Computed values

SnGaAu3 [P2_1/m]; DFT-PBEsol; conventional cell volume: 197.0 Å³; number of formula units Z: 2
ordered Cs0.5Rb0.5CaAs0.5Sb0.5 [P4mm]; PET-OMAD-S (machine-learned potential); conventional cell volume: 226.5 Å³; number of atoms in the cell: 6
MoReSn2S8 [P3m1]; PBE+D3(BJ); conventional cell volume (Z = 1): 234.9 Å³
Cd15Pt [P-6m2]; DFT-PBEsol; conventional cell volume: 317.3 Å³; number of formula units Z: 1
AuW5 [Cmmm]; DFT-PBEsol; conventional cell volume (Z = 2): 190.2 Å³
In2NP [P3m1]; DFT-PBEsol; conventional cell volume: 80.52 Å³; number of atoms in the cell: 4
AlScCO [P6_3mc]; DFT-HSE06; conventional cell volume (Z = 2): 92.32 Å³
ScBiSe [P4/nmm]; r2SCAN+rVV10; conventional cell volume: 151.2 Å³; number of atoms in the cell: 6
Al3BN4 [P-43m]; PW91; conventional cell volume: 75.16 Å³; number of atoms in the cell: 8
ordered Ba0.25Sr0.75HfO3 [Amm2]; MACE-MPA-0 (machine-learned potential); conventional cell volume: 566.9 Å³; number of atoms in the cell: 40; volume per atom: 14.17 Å³
SnSc5Te5 [C2/m]; r2SCAN+rVV10; conventional cell volume: 598.8 Å³; number of formula units Z: 2; volume per atom: 27.22 Å³
Hg5CdS3Te3 [P3m1]; PET-OMAD-S (machine-learned potential); conventional cell volume: 357.3 Å³; number of atoms in the cell: 12
AlIn4N3P2 [R3m]; DFT-PBEsol; conventional cell volume (hexagonal axes): 536.5 Å³; number of formula units Z: 3
Hf2CO2 [P-3m1]; DFT-r2SCAN; conventional cell volume (5 atoms): 58.30 Å³
CoRu [Pmma]; PET-OMat-S (machine-learned potential); conventional cell volume: 48.47 Å³; number of atoms in the cell: 4
Nb2TaSe5 [Cmcm]; r2SCAN+rVV10; conventional cell volume: 1319 Å³; number of atoms in the cell: 64
SiSn [P3m1]; r2SCANh; conventional cell volume: 270.0 Å³; number of formula units Z: 5
InAgMg2Ba [I4mm]; DFT (LDA); conventional cell volume (10 atoms): 262.3 Å³
Zn7Hg24AgSe32 [I-42m]; r2SCAN+rVV10; conventional cell volume (Z = 2): 3491 Å³; volume per atom: 27.27 Å³
AgKGeF6 [P312]; DFT-HSE06; conventional cell volume: 157.5 Å³; number of formula units Z: 1
Ga2AuLa [R-3m]; DFT-HSE06; conventional cell volume (hexagonal axes, Z = 3): 268.1 Å³
V2RuTiN4 [P3m1]; DFT-HSE06; conventional cell volume: 82.79 Å³; number of formula units Z: 1; volume per atom: 10.35 Å³
Bi3SbO2S4 [Cm]; DFT-r2SCAN; conventional cell volume (20 atoms): 454.5 Å³
Ni2PdB [Cmcm]; HSE12+SOC (remark: doubtful: it relaxed to a cell whose proportions differ from the given one's by over 8%); conventional cell volume (Z = 4): 163.9 Å³; volume per atom: 10.25 Å³